Calculated properties

Q: What does r²SCAN give for rhombohedral Be3ErP3 (space group R-3)?
A: The average electron effective mass is 0.44 m_e.

Task: estimate the r²SCAN result for orthorhombic CuPdSr2As4 (space group Amm2).
Answer: L* (CIELAB colour) 72, CIELAB a* 3, yellowness (b*) 10 and chroma (C*ab) 11

Task: estimate the r2SCAN+U result for tetragonal CrFeMnO4 (space group P4_122).
Answer: distance to the convex hull 0.0 meV atom⁻¹ and D_calc 4.91 g cm⁻³

Task: estimate the r2SCAN+rVV10 result for orthorhombic Tc2YSi (space group Cmcm).
Answer: D_calc 7.12 g cm⁻³, E_compound − E_competing phases -46 meV atom⁻¹, energy of cohesion 6.22 eV atom⁻¹ and N(EF) 0.50 per eV per atom

Task: estimate the r2SCAN shifted to the HSE06 gap result for rhombohedral HfPdF6 (space group R-3).
Answer: refractive index in the long-wavelength limit 1.55, ε∞ 2.40, refractive index at 589 nm 1.56, long-wavelength refractive-index anisotropy 0.015, birefringence Δn at 589 nm 0.017 and Abbe value 46

Task: estimate the SevenNet-0+D3(BJ) (machine-learned potential) result for cubic Li6PO5I (space group F-43m) (remark: without LO-TO splitting).
Answer: ω_max(Γ) 991 cm-1

Task: estimate the HSE06+SOC result for trigonal Mo2WSe6 (space group P3m1).
Answer: Seebeck coefficient Sa of the undoped material at 900 K 99 μV K⁻¹

Q: What does r2SCAN+rVV10 give for the cubic ZrN(100)/β-Lu2Si2O7(110) interface (remark: this method failed a lab check: work of separation)?
A: The separation work is 1.62 J m⁻².

Q: What does r2SCAN+rVV10 give for orthorhombic UScCsSe5 (space group Cmcm)?
A: The distance to the convex hull is 0.0 meV atom⁻¹, the energy of cohesion is 4.65 eV atom⁻¹, the D_calc is 5.86 g cm⁻³ and the formation energy with SOC is -1.583 eV atom⁻¹.

Q: What does r²SCAN give for rhombohedral FeMn3Te6 (space group R3)?
A: The Fermi-level DOS projected onto Mn 3d orbitals (per eV per Mn atom) is 0.16, the Fermi-level DOS projected onto Fe 3d orbitals (per eV per Fe atom) is 0.69, the Fermi-level DOS projected onto Te 5s orbitals (per eV per Te atom) is 0.011 and the Fermi-level DOS projected onto Te 5p orbitals (per eV per Te atom) is 0.40.

Task: estimate the r²SCAN result for BaMg2Ga6 (space group Immm).
Answer: bulk modulus 48 GPa

Task: estimate the r²SCAN result for NaEuPd2Sn4 (space group Amm2).
Answer: ħω_p 4.41 eV, root mean square (RMS) electron velocity on the Fermi surface 6.48 ×10⁵ m/s, ρ0 × λ 17.3 ×10⁻¹⁶ Ω m², minimum unscreened plasma frequency 4.20 eV, Drude plasma energy (maximum over directions) 4.54 eV and resistivity × MFP along the best axis 15.9 ×10⁻¹⁶ Ω m²